DFT results

tetragonal La2RuPt3P4 (P-4m2) by r²SCAN => magnetic moment per atom 0.00 μB/atom
trigonal Mg6Ti3O5N4 (P-3m1) by r²SCAN => magnetic moment per atom 0.00 μB/atom
rhombohedral YMgAuO3 (R-3m) by r²SCAN => magnetic moment per atom 0.00 μB/atom
tetragonal MnFeCo2Ir2Ga2 (P-4m2) by r²SCAN => magnetic moment per atom 1.18 μB/atom
β-NiUO4 by r²SCAN+U => magnetic moment per atom 0.00 μB/atom
tetragonal Cr2RhPt9 (P4/mmm) by r²SCAN => magnetic moment per atom 0.00 μB/atom
monoclinic CrMn2As3 (P2/m) by r²SCAN => magnetic moment per atom 1.76 μB/atom
monoclinic ScIrO4 (P21/c) by r²SCAN => magnetic moment per atom 0.00 μB/atom